First-principles data

## AgGdTe2 [No. 113]
DFT (r2SCAN) results
unit cell volume: 244.2 Å³
number of formula units Z: 2

## Mo2Nb [No. 227]
DFT (r2SCAN) results
unit cell volume: 410.2 Å³
number of atoms in the cell: 24

## KCsB2Br8 [No. 147]
r2SCAN+rVV10 results
unit cell volume: 374.5 Å³
number of formula units Z: 1

## Ge5SSe3Te [No. 107]
hybrid DFT (HSE06) results
unit cell volume: 465.4 Å³
number of formula units Z: 2
volume per atom: 23.27 Å³

## Hf2ScKO6 [No. 38]
DFT (PBEsol) results
unit cell volume (Z = 2): 270.8 Å³

## Hf2LaKO6 [No. 38]
DFT (PBEsol) results
unit cell volume: 275.2 Å³
number of atoms in the cell: 20
volume per atom: 13.76 Å³

## Bi4Zn3Ca2 [No. 64]
r2SCAN+rVV10 results
unit cell volume: 932.4 Å³
number of atoms in the cell: 36

## MgBe3O4 [No. 121]
DFT (PBE) results
unit cell volume: 130.2 Å³
number of atoms in the cell: 16